Computed values

Sr2Mg2PdPtSi4 (#21) by rVV10 -> cell volume (20 atoms) 401.5 Å³
Rb2ZrCl2Br4 (C2/m) by r²SCAN -> cell volume (18 atoms) 589.9 Å³, volume per atom 32.77 Å³
PbSi2CGe2 (#156) by PBEsol -> unit cell volume 109.8 Å³, number of formula units Z 1, volume per atom 18.30 Å³
Be4PaN4 (I41/amd) by r²SCAN -> cell volume 334.1 Å³, number of atoms in the cell 36